tetragonal TiTaMoCo$_{9}$ (space group P4mm, No. 99) by PBEsol -> cell volume V 134.2 Å³, number of formula units Z 1
rutile FeF$_{2}$ (space group P4$_{2}$/mnm, No. 136) by r²SCAN+U -> cell volume V (Z = 2) 73.56 Å³
NiAsP3 (space group P-1) by PBE -> cell volume V 167.7 Å³, number of formula units Z 2, volume per atom 16.77 Å³
Cd2SO (space group Pmc21) by WC -> cell volume V 160.6 Å³, number of atoms in the cell 8, volume per atom 20.08 Å³
tetragonal Sr$_{4}$Au$_{7}$Sn$_{9}$ (space group P-4m2, No. 115) by r2SCAN -> cell volume V (Z = 1) 515.0 Å³
orthorhombic InGa$_{3}$PSb$_{3}$ (space group Pmm2, No. 25) by OFR2 -> cell volume V 219.8 Å³, number of formula units Z 1
InAl5N6 (space group R3) by SevenNet-l3i5+D3(BJ) (machine-learned potential) -> cell volume V (hexagonal axes) 401.1 Å³, number of atoms in the cell 36, volume per atom 11.14 Å³
rhombohedral Mg$_{2}$Cd$_{3}$S$_{3}$Se$_{2}$ (space group R3m, No. 160) by BLYP -> cell volume V (hexagonal axes) 819.1 Å³, number of formula units Z 3, volume per atom 27.30 Å³
rhombohedral LaCo$_{2}$Ru (space group R3m, No. 160) by r2SCAN -> cell volume V (hexagonal axes) 231.7 Å³, number of formula units Z 3
Lu3Y2Ge3 (space group Amm2) by r2SCAN -> cell volume V (Z = 4) 757.4 Å³, volume per atom 23.67 Å³
tetragonal La$_{3}$Si$_{2}$ (space group P4/mbm, No. 127) by HSEsol -> cell volume V (Z = 2) 274.1 Å³, volume per atom 27.41 Å³
tetragonal Ti$_{2}$NbO$_{3}$ (space group P4/mmm, No. 123) by r2SCAN -> cell volume V (6 atoms) 69.54 Å³, volume per atom 11.59 Å³
Ta2Mo3Fe (space group R-3m) by r2SCAN (remark: doubtful) -> cell volume V (hexagonal axes, Z = 3) 291.2 Å³
In7GaPSb7 (space group Cm) by PET-OMat-S (machine-learned potential) -> cell volume V 1096 Å³, number of formula units Z 2
trigonal HgZnSSe (space group P3m1, No. 156) by Stillinger-Weber (force field) -> cell volume V 95.07 Å³, number of formula units Z 1, volume per atom 23.77 Å³
rhombohedral GeSn$_{3}$C$_{4}$ (space group R3m, No. 160) by optB88-vdW -> cell volume V (hexagonal axes) 394.3 Å³, number of atoms in the cell 24
Ca3V2O8 (space group C2/m) by PET-OMat-S (machine-learned potential) -> cell volume V 356.3 Å³, number of formula units Z 2, volume per atom 13.70 Å³
trigonal Ru$_{6}$PtNi$_{2}$ (space group P-3m1, No. 164) by PET-OMat-S (machine-learned potential) -> cell volume V (9 atoms) 121.5 Å³
AlInGa2As3Sb (space group Amm2) by PBEsol -> cell volume V 408.8 Å³, number of formula units Z 2
tetragonal Nb$_{5}$Te$_{4}$ (space group I4/m, No. 87) by PBEsol -> cell volume V (18 atoms) 380.6 Å³
tetragonal Li$_{2}$PdSi$_{2}$ (space group I4$_{1}$/amd, No. 141) by r2SCAN -> cell volume V 289.8 Å³, number of formula units Z 4
tetragonal CdAuSb (space group P4/nmm, No. 129) by CHGNet 0.3.0 (machine-learned potential) -> cell volume V 158.5 Å³, number of atoms in the cell 6
tetragonal Pt$_{2}$CuAl (space group P4/mmm, No. 123) by r2SCAN -> cell volume V (Z = 1) 55.00 Å³
rhombohedral LiTaS$_{2}$ (space group R3m, No. 160) by r2SCAN -> cell volume V (hexagonal axes) 188.3 Å³, number of atoms in the cell 12